Computed values

Formula & Space group & Theory & Result \\
\hline
TaIr2 & P63/mmc & r2SCAN & cell volume V 274.5 Å³; number of atoms in the cell 18; volume per atom 15.25 Å³ \\
Ni$_3$MgSi$_7$ & No. 167 & PBEsol & conventional cell volume (hexagonal axes, Z = 6) 867.9 Å³; volume per atom 13.15 Å³ \\
MnTi2O4 & Imm2 & LDA & unit-cell volume (28 atoms) 292.8 Å³ \\
U4W2Co9B4 & P6/mmm & r2SCAN & unit cell volume 232.9 Å³; number of formula units Z 1 \\
Mg$_2$SrSe$_3$ & No. 71 & PBEsol & cell volume V 282.5 Å³; number of formula units Z 2 \\
Pt$_4$Ni & No. 87 & r2SCAN & volume of the conventional unit cell (10 atoms) 145.4 Å³ \\
PtRu$_2$ & No. 164 & PET-OMat-S (machine-learned potential) & volume of the unit cell 43.27 Å³; number of atoms in the cell 3 \\
VMnCu$_2$S$_4$ & No. 111 & r2SCAN & cell volume V 165.0 Å³; number of formula units Z 1 \\
RaPo & No. 225 & r²SCAN+rVV10 & cell volume V (8 atoms) 396.7 Å³; volume per atom 49.59 Å³ \\
Mo$_4$Ta$_2$C$_3$N$_3$ & No. 25 & r2SCAN & cell volume (Z = 1) 125.2 Å³ \\
NbIBr3 & Immm & r²SCAN+rVV10 & conventional cell volume 626.8 Å³; number of atoms in the cell 20; volume per atom 31.34 Å³ \\
CdZn$_3$S$_4$ & No. 6 & Stillinger-Weber (force field) & unit cell volume 336.5 Å³; number of formula units Z 2 \\